First-principles data

LaFe4Si (space group Cmmm) by r2SCAN meta-GGA => elastic constant (C11) 198 GPa, elastic constant (C12) 48.2 GPa, elastic constant (C13) 90.3 GPa, elastic constant (C22) 178 GPa, elastic constant (C23) 70.4 GPa, elastic constant (C33) 217 GPa
C (space group Fd-3m), P on C's site next to Si on C's site by r2SCAN meta-GGA => metastable transition level above valence band (+1/0) 4.01 eV, metastable transition level above valence band (0/-1) 4.15 eV
Co3RhGa4 (space group Pmmm) by r2SCAN meta-GGA => mean Bader charge (Co) -0.29 e, mean Bader charge (Rh) -0.79 e, mean Bader charge (Ga) 0.41 e
Sr2Pd3Al4Si (space group P-4m2) by r2SCAN meta-GGA => mean Bader basin volume (Sr) 18.3 Å³, mean Bader basin volume (Pd) 30.8 Å³, mean Bader basin volume (Al) 10.9 Å³, mean Bader basin volume (Si) 27.2 Å³
RuIn2 (space group Fddd), pressure: 3 GPa by MS2 => density of states within about 0.2 eV of the Fermi level 0.127 states/eV per atom
LaNiGa2 (space group Cmmm) by r2SCAN meta-GGA => highest mode slope 4.5 cm-1/GPa, highest mode Gruneisen parameter 1.68, least Gruneisen parameter of modes from 50 cm-1 1.1, bulk modulus 90 GPa
Pd2PtAg2 (space group R-3m) by r2SCAN meta-GGA => magnetic moment 0.1 μB per atom
C11H12O5N2 (space group P1) by r2SCAN+rVV10 => electron effective mass 15.00 electron masses
isokite (CaMg(PO4)F) by r2SCAN meta-GGA => field gradient Vzz (Ca) 5.18 ×10²¹ V/m², field gradient's asymmetry (Ca) 0.53, quadrupole coupling size (Ca) 5.11 MHz, highest NQR line (Ca) 1.06 MHz, field gradient Vzz (Mg) -1.99 ×10²¹ V/m², field gradient's asymmetry (Mg) 0.33
Ca3Pt2 (space group P-3m1) by r2SCAN meta-GGA => width of hyperbolic range 0.00 eV, mean interband ε2 from 800 to 2500 nm 30
CsHgPuTe3 (space group P2_1/m) by r2SCAN+rVV10 => formation energy -1.0 eV per atom
Pd4CuBi (space group C2/m) by r2SCAN meta-GGA => states at Fermi level with spin-orbit coupling 0.41 per eV per atom